Formula	Symmetry	Method	Result
MoZrMg	P4/nmm	r2SCAN meta-GGA	quadrupole coupling size (Zr) 1.78 MHz; highest NQR line (Zr) 0.533 MHz; field gradient Vzz (Mo) 1.68 ×10²¹ V/m²; field gradient's asymmetry (Mo) 0.00; quadrupole coupling size (Mo) 0.893 MHz; highest NQR line (Mo) 0.268 MHz
Ga₃IrMg₃Ge₂	P-62m	r2SCAN meta-GGA	quadrupole coupling size (Ga) 23.2 MHz; highest NQR line (Ga) 12.8 MHz; field gradient Vzz (Ge) -2.46 ×10²¹ V/m²; field gradient's asymmetry (Ge) 0.00; quadrupole coupling size (Ge) 11.6 MHz; highest NQR line (Ge) 1.94 MHz
BaK₂I₄	C2/m	r2SCAN+rVV10	quadrupole coupling size (Ba) 31.9 MHz; highest NQR line (Ba) 16.8 MHz
InAu₄GeSb₂	Fmmm	r2SCAN meta-GGA	quadrupole coupling size (Ge) 3.61 MHz; highest NQR line (Ge) 0.601 MHz; field gradient Vzz (Sb) 2.60 ×10²¹ V/m²; field gradient's asymmetry (Sb) 0.18; quadrupole coupling size (Sb) 34.2 MHz; highest NQR line (Sb) 10.2 MHz
ZrAu₂Ge	P4/mmm	r2SCAN meta-GGA	quadrupole coupling size (Ge) 113 MHz; highest NQR line (Ge) 18.9 MHz
Zn₂Mg₆Ca	P4/mmm	r2SCAN meta-GGA	quadrupole coupling size (Zn) 5.92 MHz; highest NQR line (Zn) 1.78 MHz
ZnBeSi₂P₄	I-4	r2SCAN meta-GGA	quadrupole coupling size (Zn) 0.365 MHz; highest NQR line (Zn) 0.109 MHz; field gradient Vzz (P) -5.88 ×10²¹ V/m²; field gradient's asymmetry (P) 0.89
ReCa₂KN₄	Pmn2₁	r2SCAN meta-GGA	quadrupole coupling size (Ca) 3.25 MHz; highest NQR line (Ca) 0.686 MHz; field gradient Vzz (Re) 9.32 ×10²¹ V/m²; field gradient's asymmetry (Re) 0.49; quadrupole coupling size (Re) 437 MHz; highest NQR line (Re) 126 MHz